Q: What does r2SCAN+rVV10 give for B2O3 (space group No. 15)?
A: The cell volume is 190.4 Å³ and the number of atoms in the cell is 20.

Q: What does DFT-r2SCAN give for AgCuAl3 (space group No. 156)?
A: The volume of the conventional unit cell (Z = 1) is 80.40 Å³ and the volume per atom is 16.08 Å³.

Q: What does OFR2 give for BeZn3S4 (space group No. 215)?
A: The unit cell volume is 143.6 Å³, the number of formula units Z is 1 and the volume per atom is 17.96 Å³.

Q: What does DFT-r2SCAN give for Ra4Cu3TeO12 (space group No. 12)?
A: The conventional cell volume is 566.4 Å³ and the number of formula units Z is 2.

Task: estimate the MACE-MPA-0 (machine-learned potential) result for Mg6SSeTe4 (space group P3m1).
Answer: conventional cell volume 375.0 Å³ and number of atoms in the cell 12

Task: estimate the DFT-r2SCAN result for Ba2SrY3Ag3Sn3 (space group No. 44).
Answer: cell volume 708.5 Å³ and number of formula units Z 2

Task: estimate the DFT-PBE result for Sr2H3NSe6 (space group No. 189).
Answer: volume of the conventional unit cell 269.2 Å³ and number of formula units Z 1

Q: What does r2SCAN+D3(BJ) give for InAlO3 (space group No. 160)?
A: The volume of the conventional unit cell (hexagonal axes) is 176.1 Å³, the number of formula units Z is 3 and the volume per atom is 11.74 Å³.

Task: estimate the r2SCAN+U result for CaVF5 (space group No. 15).
Answer: conventional cell volume (Z = 4) 406.3 Å³ and volume per atom 14.51 Å³

Task: estimate the optPBE-vdW result for Au (space group No. 166).
Answer: unit cell volume (hexagonal axes, 9 atoms) 164.8 Å³

Task: estimate the vdW-DF3-opt1 result for Ba2ZnCd3Ge4 (space group No. 21).
Answer: cell volume V 473.6 Å³ and number of formula units Z 2

Task: estimate the DFT-r2SCAN result for Ru2NiGa3 (space group No. 123).
Answer: cell volume V (Z = 1) 78.14 Å³

Q: What does DFT-HSE06 give for HfPt2Ni (space group No. 123)?
A: The volume of the unit cell (Z = 1) is 59.96 Å³.

Task: estimate the r2SCAN+U result for Rb3CrO(CO3)2 (space group No. 65).
Answer: cell volume V (Z = 2) 391.0 Å³

Task: estimate the HISS result for AgCuHgGeSe4 (space group No. 82).
Answer: conventional cell volume 393.5 Å³, number of atoms in the cell 16 and volume per atom 24.59 Å³

Task: estimate the r2SCAN+U result for MgV3O7 (space group No. 62).
Answer: cell volume 526.7 Å³ and number of formula units Z 4